Computed values

Within r²SCAN, hexagonal Ru3Lu3GeAs2 in P-6 is found to have a unit cell volume (9 atoms) of 156.1 Å³. tetragonal W5Ta4Ti in P4/mmm was studied in PET-MAD-S 1.6 (machine-learned potential), where its unit-cell volume (Z = 1) equals 167.1 Å³ and its volume per atom equals 16.71 Å³. h-BN was studied in LDA, where its volume of the unit cell (4 atoms) equals 34.80 Å³. rhombohedral TiBaO3 was studied in PET-OMat-S (machine-learned potential), where its unit cell volume (hexagonal axes) equals 203.4 Å³ and its number of atoms in the cell equals 15. Within GGA-PBE, rhombohedral TaWCSi in R3m is found to have a cell volume (hexagonal axes) of 163.9 Å³ and a number of formula units Z of 3. Within LDA, CoCN2 in P63/mmc is found to have a conventional cell volume (8 atoms) of 66.23 Å³. Within r²SCAN, trigonal Ga2BP3 in P3m1 is found to have a volume of the unit cell of 105.7 Å³, a number of formula units Z of 1 and a volume per atom of 17.62 Å³. cubic Cu4NbIn in F-43m was studied in r²SCAN, where its unit cell volume (Z = 4) equals 337.7 Å³. HfTa2ZrSi4 in Pmm2 was studied in SevenNet-l3i5 (machine-learned potential) (remark: doubtful: it relaxed to a cell whose proportions differ from the given one's by over 8%), where its cell volume equals 142.8 Å³ and its number of formula units Z equals 1. monoclinic SnPbAg2S2Se2 in C2 was studied in TPSS, where its unit cell volume equals 415.1 Å³ and its number of formula units Z equals 2. Within r²SCAN+D3(BJ), tetragonal PdPt4Ru in P4/mmm is found to have a unit cell volume of 88.11 Å³, a number of atoms in the cell of 6 and a volume per atom of 14.68 Å³. Within GGA-PBE, trigonal MgBaNa2PNO8 in P3 is found to have a unit-cell volume of 171.4 Å³ and a number of atoms in the cell of 14.